Ba<sub>2</sub>NiH<sub>5</sub> (P4/nmm) was studied in r2SCAN, where its volume of the unit cell equals 245.8 Å³ and its number of formula units Z equals 2.

Within PET-OMAD-S (machine-learned potential), HfTa4C4 (I4/m) is found to have a volume of the unit cell of 220.7 Å³ and a number of formula units Z of 2.

Within PBEsol, VSb<sub>2</sub> (I4/mcm) is found to have a volume of the unit cell (12 atoms) of 233.9 Å³.

Cs2LiFeF6 (P-3m1) was studied in SevenNet-0 (machine-learned potential), where its volume of the unit cell (10 atoms) equals 183.3 Å³.

Within PBE, In<sub>2</sub>GaSn<sub>3</sub> (I-4m2) is found to have a volume of the unit cell of 323.1 Å³ and a number of formula units Z of 2.

Within PBE, HfTiNb2N4 (P2/m) is found to have a volume of the unit cell (8 atoms) of 85.91 Å³.

(POBr<sub>3</sub>)(Br<sub>2</sub>) (P2<sub>1</sub>/m) was studied in r2SCAN+D4, where its volume of the unit cell equals 477.0 Å³ and its number of atoms in the cell equals 14.

Within PBEsol, Bi2O3 (Fdd2) is found to have a volume of the unit cell (40 atoms) of 947.4 Å³ and a volume per atom of 23.68 Å³.

Ta4PtAl11 (C222) was studied in EAM (force field) (remark: doubtful: it relaxed to a cell whose proportions differ from the given one's by over 8%), where its volume of the unit cell (32 atoms) equals 570.8 Å³.

Within r2SCAN, SrCuO<sub>2</sub> (Cmcm) is found to have a volume of the unit cell (Z = 4) of 228.0 Å³ and a volume per atom of 14.25 Å³.

Within PET-OMAD-S (machine-learned potential), CdHgSSe (P3m1) is found to have a volume of the unit cell (4 atoms) of 106.8 Å³ and a volume per atom of 26.70 Å³.

Within r2SCAN, Pr<sub>2</sub>SeH<sub>4</sub> (R-3m) is found to have a volume of the unit cell (hexagonal axes, 21 atoms) of 297.8 Å³.

Within r2SCAN+U, V2O3 (Ibca) is found to have a volume of the unit cell of 832.8 Å³, a number of atoms in the cell of 80 and a volume per atom of 10.41 Å³.

ZrNb<sub>2</sub> (P-3m1) was studied in r2SCAN, where its volume of the unit cell (Z = 1) equals 58.62 Å³.

Within PBEsol, Y<sub>2</sub>ZnIn<sub>3</sub> (Cm) is found to have a volume of the unit cell of 277.2 Å³, a number of atoms in the cell of 12 and a volume per atom of 23.10 Å³.

Within r2SCAN, TlHfF5 (Cmcm) is found to have a volume of the unit cell (28 atoms) of 383.3 Å³ and a volume per atom of 13.69 Å³.